formula; space group; case; method; remark; result
Sc₂SiO₇C; #2; -; r2SCAN; -; "elastic tensor component C44 65.4 GPa; elastic tensor component C55 66.4 GPa; elastic tensor component C66 77.3 GPa; elastic tensor component C14 0.0 GPa; elastic tensor component C15 -1.9 GPa; elastic tensor component C16 1.7 GPa"
In3AlN4; R3m; -; optPBE-vdW; -; mean atomic volume 14.8 Å^3/atom
A-type Y2O3; P-3m1; O vacancy, site 1a at 0 0 0; DD-RSH-CAM; further charges may be stable; "charge-state transition level (+2/0) referenced to the VBM 5.31 eV; charge-state transition level (+2/0) under the CBM 1.71 eV"
Sb2S3; C2/m; Sn on Sb's site, site 4i at 0.25 0 0.68; r2SCAN+rVV10 with HSE06 band edges; further charges may be stable; "zero-phonon line energy E_ZPL for capture of an electron by the defect with charge 0 1.31 eV; Franck–Condon relaxation energy on electron trapping by the 0 charge state 0.50 eV; average phonon energy for electron capture in charge state 0 26 meV; lower limit of the Huang-Rhys parameter for electron capture at q = 0 19.3; classical barrier for electron capture by multiphonon emission at a center of charge 0 0.33 eV; luminescence band maximum for radiative capture of an electron by the defect with charge 0 0.82 eV"
Ta₂CrSe₂S₄; #160; -; r2SCAN+rVV10; -; "Cr–Se nearest-neighbor distance 2.47 angstrom; Ta–S nearest-neighbor distance 2.47 angstrom"
Pt₂YCa; #123; -; r2SCAN; -; bulk elastic modulus 88 GPa
ZnSc₂Si; #11; -; r2SCAN; -; mean atomic volume 19.0 Å^3/atom
AuGd₃O₆; #2; -; r2SCAN; -; E(VB) − E(VB−1) in the spin channel of the valence-band maximum 0.01 eV
Cu₆LaBa₂; #191; -; r2SCAN; -; "⟨q_Bader⟩(Ba) 1.15 e; ⟨q_Bader⟩(La) 1.46 e; ⟨q_Bader⟩(Cu) -0.63 e"
Ge2SeS; P21/m; F on S's site; r2SCAN+rVV10 with HSE06 band edges; further charges may be stable; "0–0 transition energy for hole capture starting from charge state -1 0.83 eV; reorganization energy for hole capture by the q = -1 defect 0.29 eV; average vibrational quantum for hole capture by a center of charge -1 18 meV; Huang–Rhys factor S (lower bound, hole capture, q = -1) 16.4; crossing-point barrier for nonradiative multiphonon hole capture by the center in charge state -1 0.25 eV; PL band maximum ħω_max for radiative capture of a VBM hole in charge state -1 0.54 eV"
Be₈PtTi₃; #160; -; r2SCAN; -; "⟨q_Bader⟩(Ti) 1.10 e; ⟨q_Bader⟩(Pt) -3.10 e"
perovskite SrTaO2N; I4/mcm; (100) surface, ending in O over SrTaN; r2SCAN; -; surface relaxation Δz of the outer O atoms (relative to the slab center, outward positive) -0.19 angstrom